DFT results

| Crystal | Symmetry | Theory | Result |
|---|---|---|---|
| Ga3Al3TeSe2S3 | P31m | optB88-vdW | unit cell volume 296.8 Å³; number of atoms in the cell 12 |
| GaAl2Bi2 | I-4 | r²SCAN | unit cell volume 613.2 Å³; number of formula units Z 4 |
| Tm2Cd4Zn3 | C2/m | r²SCAN | unit cell volume (Z = 2) 354.4 Å³ |
| Sr2Zn4GaAl3 | P-4m2 | r²SCAN | unit cell volume (10 atoms) 205.5 Å³ |
| zinc-blende AlAs | F-43m | PBEsol | unit cell volume (Z = 4) 183.2 Å³; volume per atom 22.90 Å³ |
| T-La2CuO4 | I4/mmm | LDA | unit cell volume 191.0 Å³; number of atoms in the cell 14 |
| ZrPt2CoSi4 | Pm | LAK | unit cell volume (Z = 1) 121.7 Å³ |
| PrOs4P12 | Im-3 | r²SCAN | unit cell volume 532.4 Å³; number of formula units Z 2; volume per atom 15.66 Å³ |
| pyrite-type MnSe2 | Pa-3 | PBE+U | unit cell volume 278.8 Å³; number of formula units Z 4 |
| thortveitite (Sc2Si2O7) | - | LDA | unit cell volume 246.9 Å³; number of atoms in the cell 22 |
| Sc4Nb4F27 | P-1 | r²SCAN | unit cell volume (Z = 1) 481.6 Å³ |
| BiS3 | R3m | PBE+D3(BJ) | unit cell volume (hexagonal axes) 289.6 Å³; number of atoms in the cell 12 |
| NbWS4 | Cm | PBE+D3(BJ) | unit cell volume (12 atoms) 213.2 Å³; volume per atom 17.77 Å³ |
| Ca2Os3O8 | Cm | r²SCANh | unit cell volume 321.9 Å³; number of formula units Z 2; volume per atom 12.38 Å³ |
| K3PtIn | P-6m2 | r²SCAN | unit cell volume 237.6 Å³; number of atoms in the cell 5; volume per atom 47.52 Å³ |
| BaZn2Ge2 | I4/mmm | PBE | unit cell volume 222.2 Å³; number of atoms in the cell 10 |